[HISS] LaSc2Ga3 (P4/mmm): stiffness matrix element C33 = 115.8 GPa, stiffness matrix element C44 = 68.49 GPa, Voigt-Reuss-Hill Poisson ratio ν_VRH = 0.247
[PBE0] ThO2 (Fm-3m): stiffness matrix element C33 = 384 GPa, stiffness matrix element C44 = 79.1 GPa, stiffness matrix element C66 = 79.1 GPa [expt.: C44 79.7 GPa (fluorite, single crystal)]
[PBEsol] YGeS (P4/nmm): stiffness matrix element C33 = 154.9 GPa, stiffness matrix element C44 = 38.64 GPa, Voigt-Reuss-Hill Poisson ratio ν_VRH = 0.236, vL (polycrystal) = 5.542 km s⁻¹, transverse wave speed cT in a polycrystalline solid = 3.256 km s⁻¹, ΘD (elastic) = 394.6 K
[PBEsol] ScPd2Mg2 (P-3m1): stiffness matrix element C33 = 128.3 GPa, stiffness matrix element C44 = 33.17 GPa, ħω_p (directional average) = 5.027 eV, intraband plasma energy for polarisation parallel to the basal plane = 4.973 eV, c-axis Drude plasma frequency = 5.134 eV, direction-averaged ρλ = 11.84 10⁻¹⁶ Ω m²
[HSE06+D3] pyrite FeS2 (Pa-3): stiffness matrix element C33 = 417 GPa, stiffness matrix element C44 = 129 GPa, stiffness matrix element C66 = 129 GPa [expt.: C44 105.2 GPa (pyrite, single crystal, 298 K)]
[r2SCAN] tetragonal NiPtSi (No. 129): stiffness matrix element C33 = 404.2 GPa, stiffness matrix element C44 = 74.10 GPa, Voigt-Reuss-Hill Poisson ratio ν_VRH = 0.349, vL (polycrystal) = 5.206 km s⁻¹, transverse wave speed cT in a polycrystalline solid = 2.505 km s⁻¹, ΘD (elastic) = 359.9 K
[BEEF-vdW] alpha-WB (No. 141): stiffness matrix element C33 = 573 GPa, stiffness matrix element C44 = 227 GPa, stiffness matrix element C66 = 254 GPa
[vdW-DF2] Ti3GeC2 (P63/mmc): stiffness matrix element C33 = 276 GPa, stiffness matrix element C44 = 101 GPa, stiffness matrix element C66 = 112 GPa